Computed values

BaYCuTe$_3$ (barium yttrium copper telluride) (space group #63); r²SCAN; rms deviation of barium atoms from their equilibrium positions along one axis at 0 K: 4.3 pm; rms deviation of barium atoms from their equilibrium positions along one axis at 300 K: 12.2 pm
TiAs$_2$O$_6$F$_2$ (space group #164); optB86b-vdW (remark: doubtful); average electron effective mass: 0.96 m₀
Sb$_2$OTe$_2$ (space group #12), mobile holes (h⁺); HSE06+SOC; thermopower at 900 K for a doping level of 1e+18 cm⁻³: -125 μV K⁻¹; thermopower at 900 K for a doping level of 1e+19 cm⁻³: -76 μV K⁻¹; thermopower at 900 K for a doping level of 1e+20 cm⁻³: 207 μV K⁻¹; thermopower at 900 K for a doping level of 1e+21 cm⁻³: 102 μV K⁻¹
FrTl$_2$Cl$_3$ (francium thallium chloride) (space group #139); r2SCAN+rVV10; n(Tl 6s) per atom summed over filled states: 1.9; occupied Tl 6s band centre relative to the VBM: -3.39 eV; n(Tl 6p) per atom summed over filled states: 0.7; n(Cl 3p) per atom summed over filled states: 5.6; occupied Cl 3p band centre relative to the VBM: -1.52 eV
Sc3As2Te (space group P63/mmc), (0001) surface, ending in half a plane of Te over Sc; r²SCAN; direction-averaged surface stress (tensile positive): 0.2 N/m
Rh-Ni compound Rh$_2$Ni$_3$ (space group #71), under biaxial strain of -1.5% in the (001) plane; GGA-PBEsol (remark: doubtful); maximum local spin moment: 0.327 μ_B
O$_{0.6667}$Sn$_{0.3333}$ glass, Si at the Sn position (SiSn), site-to-site average; HSE06 (remark: this method missed its lab check; a learned potential made the glass; often inside a band); vertical level position in the gap measured from E$_V$, charge change +1 to 0: 2.49 eV; vertical trap depth below the conduction band edge for q = +1 → 0: -0.20 eV
Ag-Cu-Ga compound AgCu$_2$Ga (space group #123); GGA-PBEsol; average volume per atom: 13.5 Å^3/atom
Cs$_2$TiBr$_4$Cl$_2$ (space group #12); r2SCAN+rVV10; convex hull distance ΔE$_{hull}$: 23 meV/atom; E$_{coh}$: 3.57 eV/atom; mass per unit volume: 4.12 g/cm^3
Ga4PAs2Sb (space group P-4m2); r²SCAN; lattice parameter a: 4.054 Å; c lattice constant: 11.45 Å; mass per unit volume: 5.133 g/cm^3; mean nearest-neighbour distance: 2.460 Å
GaSF (space group #160); HSE06+BSE; ground-state direct-exciton binding energy: 0.434 eV; optical gap (lowest bright exciton): 4.191 eV; index of refraction at 589 nm (excitons included): 2.221
Sr$_3$La$_3$Zn$_2$RuO$_{12}$ (space group #8); r²SCAN; maximum integrated spin magnetization within an atomic sphere: 1.53 μ_B